## Sr2ZnSi2O7 in P-421m
r²SCAN+rVV10 results
total magnetic moment: 0.00 μB per formula unit

## Ag5Pd2In5(SO4)12 in P2/m
hybrid DFT (HSE06) results
remark: the magnetic order is undecided
total magnetic moment: 0.00 μB per formula unit

## Ni4GeO6 in P-3m1
r²SCAN+U results
remark: the magnetic order is undecided
net magnetic moment: 2.00 μB/formula unit

## C15 ZrMn2 in Fd-3m
revPBE results
magnetic moment: 1.54 μB per formula unit

## magnesium cobalt hydride MgCoH2 in P4/mmm
DFT (r2SCAN) results
net magnetic moment: 0.00 μB/formula unit

## Y2Sc2Ge2N in I4/mmm
DFT (r2SCAN) results
total spin moment: 0.8 μB per formula unit

## barium cobalt fluoride BaCoF4 in Cmc21
r²SCAN+D3 results
remark: in its own antiferromagnetic order
total magnetic moment per formula unit: 0.00 μB

## Hg3S2O7 in C2
rev-vdW-DF2 results
total magnetic moment per formula unit: 0.00 μB

## BaCd intermetallic in Pm-3m
DFT (r2SCAN) results
magnetic moment: 0.00 μB/formula unit

## cesium rhenium fluoride CsReF6 in R-3m
DFT (r2SCAN) results
total spin moment per formula unit: 2.0 μB

## BeSiAsP in I212121
r²SCAN+rVV10 results
magnetic moment: 0.00 μB/formula unit

## U2N2Te in I4/mmm
DFT-PBE results
magnetic moment per formula unit: 4.0 μB